Calculated properties

Formula & Symmetry & Case & Method & Work function [eV] \\
\hline
Mn-Co-Ga compound Mn$_2$CoGa & Imm2 & (101)-oriented surface, a half-occupied layer of Mn termination above Mn and Ga & DFT (r2SCAN) & 3.9 \\
L12 YPd3 & Pm-3m & (111) surface, 9.4 Å film & MS1 & 4.0 \\